| crystal | symmetry | theory | result |
|---|---|---|---|
| rock-salt GaAs | - | r²SCAN+SOC | cell volume 151.5 Å³; number of formula units Z 4 |
| tetragonal SrNi2P2 (strontium nickel phosphide) | I4/mmm, tetragonal | SevenNet-l3i5 (machine-learned potential) | cell volume V (10 atoms) 168.7 Å³; volume per atom 16.87 Å³ |